Simulation summary

Cd2Pb4I11Br in Pm by rVV10 -> volume of the unit cell 718.4 Å³, number of atoms in the cell 18
Heusler Co2TiAl by r²SCAN+D3 -> volume of the unit cell (16 atoms) 193.8 Å³
KAg2InF6 in P21/c by r²SCAN -> volume of the unit cell (Z = 2) 319.6 Å³, volume per atom 15.98 Å³
In2Ga4SbP5 in Cm by r²SCAN -> volume of the unit cell (Z = 2) 558.0 Å³